DFT results

Ti<sub>3</sub>In (space group Pm-3n, #223) / r2SCAN meta-GGA / formation energy: -0.18 eV per atom
Ba<sub>3</sub>SrBiO<sub>6</sub> (space group R-3, #148) / r2SCAN meta-GGA / formation energy: -2.46 eV per atom
C<sub>12</sub>H<sub>12</sub>N<sub>2</sub>S<sub>2</sub> (space group P2<sub>1</sub>, #4) / r2SCAN+rVV10 / formation energy: 0.04 eV per atom
ZnSiF<sub>6</sub>·6H<sub>2</sub>O (space group R-3, #148) / r2SCAN+rVV10 / formation energy: -1.74 eV per atom
BaSr<sub>3</sub>Cu<sub>4</sub>Sb<sub>4</sub> (space group C2/m, #12) / r2SCAN+SOC (remark: doubtful: it includes the strain energy of another functional's geometry) / formation energy: -0.83 eV per atom
GaSeS (space group P-1) / r2SCAN+D3(BJ) / formation energy: -0.59 eV per atom
K<sub>4</sub>BeAs<sub>2</sub> (space group R-3m, #166) / SevenNet-l3i5 (machine-learned potential) / formation energy: -0.45 eV per atom
CoAu2CuSn2 (space group C2/m) / PET-OMat-S (machine-learned potential) / formation energy: -0.03 eV per atom
CdHg<sub>2</sub>Se<sub>3</sub> (space group P3m1, #156) / r2SCAN+D3(BJ) (remark: doubtful: it includes the strain energy of another functional's geometry) / formation energy: -0.39 eV per atom
Mg4IrAu3 (space group P4/mmm) / r2SCAN meta-GGA / formation energy: -0.55 eV per atom
AlIn<sub>7</sub>P<sub>2</sub>Sb<sub>6</sub> (space group Pm, #6) / r2SCAN meta-GGA / formation energy: -0.22 eV per atom
Ag2 Ca1 Cl8 Rh1 (space group P2/m) / r2SCAN+rVV10 / formation energy: -1.23 eV per atom
Tl<sub>2</sub>AuSn<sub>3</sub>S<sub>8</sub> (space group R3m, #160) / r2SCAN+rVV10 / formation energy: -0.35 eV per atom
PtPdCu<sub>3</sub> (space group Imm2, #44) / r2SCAN meta-GGA (remark: doubtful: it includes the strain energy of another functional's geometry) / formation energy: -0.09 eV per atom
NaTlTeF<sub>6</sub> (space group P-31c, #163) / r2SCAN meta-GGA / formation energy: -2.29 eV per atom
Cr<sub>2</sub>Ru<sub>3</sub>Rh<sub>4</sub> (space group P-1, #2) / r2SCAN meta-GGA / formation energy: -0.03 eV per atom